DFT results

DFT-r2SCAN predicts that tetragonal Rh<sub>4</sub>Co<sub>4</sub>Si (I4/mmm, tetragonal) (partner: Ru(0001), face: (3 0 1)) has a work of adhesion at the interface with Ru(0001) calculated with the r2SCAN functional of 4.35 J/m².